Si, Ta migration by the interstitial mechanism, diamond-cubic, charge 0, unpaired electrons: 1; HSE06 (remark: If the spin changes on the way, to 3 unpaired electrons, the barrier in r2SCAN could be as low as 2.43 eV; If the spin changes on the way, to 3 unpaired electrons, the barrier in HSE06 could be as low as 2.36 eV); barrier to long-range migration in 3D 2.58 eV